V3Os5CuGe (R3m), element: Ge; r2SCAN, harmonic; band-edge frequency ratio f<sub>upper</sub>/f<sub>lower</sub> of the first phononic bandgap calculated with r2SCAN (1 if no gap exists) 1; r2SCAN-calculated energy of zero-point motion 33.7 meV per atom; lattice vibrational entropy (r2SCAN, T = 298 K) 312 J/(mol K); average vibrational frequency of Ge (r2SCAN) 206 cm^-1; germanium mean force constant ⟨F⟩ calculated with r2SCAN 195 N/m; 1D u<sub>rms</sub>(Ge) at 0 K (r2SCAN) 0.0355 Å
monoclinic V<sub>6</sub>Cr<sub>2</sub>Ga (C2/m, No. 12); r2SCAN meta-GGA; energy above the hull (EAH) 96 meV per atom; energy of cohesion 4.24 eV/atom; density of states at the Fermi energy 0.88 per eV per atom; bare Sommerfeld coefficient 18.63 mJ/(mol K²); crystallographic density D<sub>x</sub> 6.64 g/cc
cubic WCr<sub>3</sub> (Fm-3m, No. 225); PBEsol+DMFT; electronic specific-heat coefficient γ 7.724 mJ/(mol K²)
hexagonal ZrTiMn<sub>3</sub>Si (P6<sub>3</sub>mc, No. 186), double counting: fixed, bands: pbesol, kelvin: 600; PBEsol+DMFT at 600 K with a fixed double counting; minimum of the magnetic-ion character at the VBM and at the CBM (DMFT, 0 if gapless or if the gap is set by a wide band) 0.00 %; electronic heat capacity coefficient by DMFT 39.0 mJ/(mol K²)
tetragonal CdAs<sub>2</sub> (cadmium diarsenide) (I4<sub>1</sub>22, No. 98); PET-OMAD-S (machine-learned potential); directionally averaged linear coefficient of thermal expansion (CTE) at room temperature 7.137 ppm/°C; overall Grueneisen parameter (T = 300 K) 0.532; C<sub>p</sub> at room temperature 71.79 J/(mol K); entropy at 298.15 K 121.59 J/(mol K)
tetragonal LaZn<sub>2</sub>Ga<sub>2</sub> (P4/nmm, No. 129); r2SCAN meta-GGA; energy above the hull (EAH) 17 meV per atom; energy of cohesion 3.08 eV/atom; density of states at the Fermi energy 0.29 per eV per atom; bare Sommerfeld coefficient 3.35 mJ/(mol K²); crystallographic density D<sub>x</sub> 6.97 g/cc
Fe2BeSi (I4/mmm); r2SCAN meta-GGA; energy above the hull (EAH) 72 meV per atom; energy of cohesion 4.62 eV/atom; density of states at the Fermi energy 0.55 per eV per atom; bare Sommerfeld coefficient 5.16 mJ/(mol K²); crystallographic density D<sub>x</sub> 6.24 g/cc
Ag2MnO2(PO4) (C2/m); r2SCAN+U; energy above the hull (EAH) 90 meV per atom; density of states at the Fermi energy 0.19 per eV per atom; bare Sommerfeld coefficient 4.5 mJ/(mol K²); crystallographic density D<sub>x</sub> 5.51 g/cc